DFT results

Within r2SCAN+U+rVV10, tetragonal Co1 O6 Sn1 W1 [P-421m, #113] (remark: the magnetic order is undecided) is found to have a total spin moment of 3.00 μB/formula unit. tetragonal Al2 Co1 Ru2 [I4/mmm, #139] was studied in hybrid DFT (HSE06) (remark: another spin order may be lower), where its total spin moment equals 3.00 μB/formula unit.